crystal, space group, case, theory, "theoretical optical gap (first bright exciton, based on the G₀W₀ band gap) [eV]"
K1 O3 Te1, Fm-3m, gap: G0W0, "the Bethe-Salpeter equation (on r2SCAN's bands, from G0W0's gap)", 2.10